Simulation summary

We ran SevenNet-l3i5 (machine-learned potential) on Sc2NS (R-3m) and found that its unit cell volume (hexagonal axes) is 172.1 Å³, its number of atoms in the cell is 12 and its volume per atom is 14.34 Å³. When YNi6Ge6 (P6/mmm) is calculated with r²SCAN, the unit cell volume is 177.6 Å³ and the number of atoms in the cell is 13. When D019 Fe$_3$Ga is calculated with r²SCAN, the unit cell volume (8 atoms) is 97.60 Å³. We ran GGA-PBEsol on AuBi$_2$S$_3$F (P2$_1$/m, #11) and found that its unit cell volume is 305.2 Å³ and its number of atoms in the cell is 14. We ran PET-MAD-S 1.6 (machine-learned potential) on NbPSe (Immm) and found that its unit cell volume is 208.3 Å³, its number of formula units Z is 4 and its volume per atom is 17.36 Å³. When MnPd4H (Cmmm) is calculated with r²SCAN, the unit cell volume is 308.6 Å³ and the number of atoms in the cell is 24. We ran HSE06 on SnGeTe (P4/nmm) and found that its unit cell volume is 159.9 Å³, its number of atoms in the cell is 6 and its volume per atom is 26.65 Å³. When Cd$_3$Be$_3$S$_5$Te (P3m1, #156) is calculated with BEEF-vdW, the unit cell volume (12 atoms) is 258.2 Å³. When ScICl (C2/m, #12) is calculated with rev-vdW-DF2, the unit cell volume (12 atoms) is 327.2 Å³. We ran GGA-PBEsol on Ti$_3$IrN (Cmcm, #63) and found that its unit cell volume is 263.0 Å³, its number of atoms in the cell is 20 and its volume per atom is 13.15 Å³. When YAg$_2$Al$_2$ (P4/nmm, #129) is calculated with GGA-PBEsol, the unit cell volume (Z = 2) is 193.6 Å³. When HfSi$_2$O$_6$ (C222, #21) is calculated with PET-OMAD-S (machine-learned potential), the unit cell volume (Z = 2) is 304.6 Å³. We ran GGA-PBEsol on KLiTe (P4/nmm, #129) and found that its unit cell volume is 174.7 Å³ and its number of formula units Z is 2. We ran SevenNet-0 (machine-learned potential) on ordered Mg$_{0.5}$Zn$_{0.5}$Ni$_2$O$_4$ (I-4, #82) and found that its unit cell volume (28 atoms) is 289.1 Å³ and its volume per atom is 10.33 Å³. When ordered In$_{0.5}$Ga$_{0.25}$Al$_{0.25}$Sb (Cm, #8) is calculated with LDA, the unit cell volume is 495.6 Å³, the number of atoms in the cell is 16 and the volume per atom is 30.98 Å³. When MgYLu$_2$O (P4/mmm, #123) is calculated with MS-PBEl, the unit cell volume (Z = 1) is 108.5 Å³ and the volume per atom is 21.70 Å³. We ran r²SCAN on ordered Mg$_{0.5}$Cd$_{0.5}$Cu$_2$O$_3$ (Pmm2, #25) and found that its unit cell volume (12 atoms) is 129.2 Å³. When CaPb4Se5 (I4/m) is calculated with r2SCAN+rVV10, the unit cell volume is 568.6 Å³ and the number of atoms in the cell is 20. We ran GGA-PBE on BaCoGe (P2$_1$3, #198) and found that its unit cell volume is 287.0 Å³, its number of formula units Z is 4 and its volume per atom is 23.92 Å³. We ran optB88-vdW on BaSr$_2$Ca$_3$ (P4/mmm, #123) and found that its unit cell volume (Z = 1) is 271.6 Å³. We ran PBE+D3 on La$_2$Cu$_2$Mg (P4/mbm, #127) and found that its unit cell volume (Z = 2) is 242.3 Å³. We ran r²SCAN on Cu$_2$BeGeTe$_4$ (I-42m, #121) and found that its unit cell volume is 411.0 Å³ and its number of formula units Z is 2. We ran r²SCAN on Cd$_3$Hg$_2$Zn$_2$Se$_7$ (R3m, #160) and found that its unit cell volume (hexagonal axes) is 1144 Å³, its number of atoms in the cell is 42 and its volume per atom is 27.24 Å³. We ran EAM (force field) on TaCoNiAl (F-43m, #216) and found that its unit cell volume is 219.3 Å³, its number of formula units Z is 4 and its volume per atom is 13.71 Å³.